HISS predicts that a film, in (11-20) orientation, of WTaC2 (thickness of about 7 Å, with substitution of the outermost Ta by Nb) has a D(E) averaged from about 0.2 eV below to about 0.2 eV above EF of 0.382 states/eV per atom.
r²SCAN+rVV10 gives ordered BaTe0.75S0.25 (Pmmm, No. 47) a density of states effective mass for electrons of 0.76 m_0, an effective density of states in the conduction band at 300 K of 1.7e+19 per cm³, an energy difference between the first and second conduction bands of 0.02 eV, a mh* of 0.73 m_0, a hole DOS effective mass of 0.89 m_0 and a valence band effective density of states Nv at 300 K of 2.1e+19 per cm³.
r2SCAN predicts that Pb3Pt4Ti4Si (Pmm2, No. 25) has a crystallographic density Dx of 11.36 g cm⁻³, a mean nearest-neighbor separation of 2.588 angstrom, a lattice constant a of 4.343 angstrom, a b lattice parameter of 8.802 angstrom, a c lattice constant of 6.199 angstrom and an average Pb-site bond length (4 nearest neighbors) of 2.739 angstrom.
r²SCAN+rVV10 with HSE06 band edges predicts that interstitial H in GaTeF (Pm) has a (1+/1-) level relative to the valence band maximum of 2.08 eV and a (1+/1-) level's depth below the conduction band minimum of 0.80 eV.
r²SCAN+U gives BaMoB2O6 (P-1, No. 2) an atomic volume of 13 Å³ per atom.
r2SCAN gives CuSnP2 (I-42d) a calculated Eg of 0.0 eV.
r2SCAN gives Mg4NiPt5 (P4/mmm) a 3d-projected local density of states at the Fermi level per eV per nickel atom of 1.75 and a 5d-projected local density of states at the Fermi level per eV per platinum atom of 0.28.
r2SCAN predicts that Hf2AuIn (P4/mmm) has an elastic stiffness C11 of 173 GPa, an elastic stiffness C12 of 97.2 GPa, an elastic stiffness C13 of 102 GPa, an elastic stiffness C33 of 181 GPa, an elastic stiffness C44 of 80.1 GPa and an elastic stiffness C66 of 46.4 GPa.
PET-OMAD-S (machine-learned potential) gives W2VHf (F-43m, No. 216) a lowest ω_opt(Γ) (< 0 if imaginary) of 144.3 cm⁻¹.
r2SCAN predicts that Pd3MgLa2P4 (P-4m2, No. 115) has an ε2^inter(3 eV) of 13 and an ε2^inter(5 eV) of 8.2.
r2SCAN gives Zr2N2Se (P63/mmc, No. 194) a Fröhlich α (electrons) of 0.648, a conduction-band polaron binding energy of 40 meV, a conduction-band polaron mass of 0.47 m_0, a hole–LO-phonon Fröhlich coupling αh of 0.669, a binding energy E_pol of a hole polaron of 42 meV and an effective mass of the hole polaron of 0.53 m_0.
HSE06 predicts that Cs2NpO10S2 (P21/c, No. 14) has a largest magnitude of the magnetisation integrated over one Np-centred atomic sphere of 0.80 μB.
r2SCAN gives Ti2ScSr3O9 (P-3m1, No. 164) (remark: metallic, and in good metals electrons carry most of the heat) a bulk modulus divided by modulus of rigidity of 1.67, a compressional wave velocity of 7.80 km s⁻¹, a transverse sound velocity of 4.50 km s⁻¹, a mean sound velocity vm of 5.00 km s⁻¹, a Debye temperature θD of 641 K and a minimum lattice contribution to the thermal conductivity of 1.7 W/(m·K).
r²SCAN+rVV10 gives GaAuTe2 (Ibam, No. 72) a dNN(Au–Te) of 2.60 angstrom and a dNN(Ga–Te) of 2.65 angstrom.
r²SCAN+rVV10 predicts that NiSb2(101)/TiN(100) has an interfacial work of separation of 0.963 J m-2, a shortest distance across the interface of 2.92 angstrom and an interfacial contact potential of 1.92 eV.
r²SCAN+U+rVV10 gives CrHBr4 (C2/c) an energy above the convex hull of 59 meV/atom and a crystallographic density Dx of 3.68 g cm⁻³.